First-principles data

1. K2 O12 Pa1 Te3 [R-3m]: DFT-r2SCAN E above hull 41 meV/atom, cohesive energy (E_coh) 4.50 eV/atom, electronic DOS g(EF) 0.08 per eV per atom, unrenormalised electronic heat capacity coefficient 3.4 mJ/(mol K²), density 4.94 g cm⁻³, DFT+SOC formation energy -1.776 eV/atom
2. Er2 Mg2 Ru1 [I4/mmm]: DFT-r2SCAN heat capacity Cv at 50 K 44.5 J/(mol K), heat capacity Cv at 100 K 89.0 J/(mol K), heat capacity Cv at 200 K 113.5 J/(mol K), heat capacity Cv at 298 K 119.5 J/(mol K), heat capacity Cv at 600 K 123.5 J/(mol K), heat capacity Cv at 1000 K 124.0 J/(mol K)
3. C2 Fe1 Y2 [C2/m]: PBEsol+DMFT electronic specific-heat coefficient γ 19.290 mJ/(mol K²)
4. In2 Se3 [C2/m]: r²SCAN+rVV10 entropy of lattice vibrations at 50 K 34.0 J/(mol K), entropy of lattice vibrations at 100 K 86.5 J/(mol K), entropy of lattice vibrations at 200 K 160.5 J/(mol K), entropy of lattice vibrations at 298 K 208.0 J/(mol K), entropy of lattice vibrations at 600 K 293.5 J/(mol K), entropy of lattice vibrations at 1000 K 357.0 J/(mol K) [experimental value: In2 Se3 (phase not stated): standard entropy 201.3 J/(mol K) (298.15 K)]
5. La3 Pd1 Si3 [Imm2]: DFT-r2SCAN E above hull 32 meV/atom, cohesive energy (E_coh) 5.14 eV/atom, electronic DOS g(EF) 0.52 per eV per atom, unrenormalised electronic heat capacity coefficient 8.54 mJ/(mol K²), density 5.88 g cm⁻³
6. Co3 Cr2 Cu1 [P4/mmm], in the Cr2Rh3Cu lattice: PBEsol+DMFT electronic specific-heat coefficient γ 40.800 mJ/(mol K²)
7. N1 Sc1 Sn1 Ti1 [P63mc]: DFT-r2SCAN E above hull 51 meV/atom, cohesive energy (E_coh) 5.46 eV/atom, electronic DOS g(EF) 0.46 per eV per atom, unrenormalised electronic heat capacity coefficient 4.28 mJ/(mol K²), density 6.03 g cm⁻³, DFT+SOC formation energy -1.272 eV/atom
8. C2 Si1 Ti1 [P3m1]: PET-OMAD-S (machine-learned potential) lowest ω_opt(Γ) (< 0 if imaginary) 193.2 cm^-1, average linear CTE at 300 K 2.404 ppm/°C, thermodynamic Grüneisen parameter γth at 300 K 0.552, heat capacity Cp at 300 K 65.20 J/(mol K), S at 298.15 K 52.60 J/(mol K)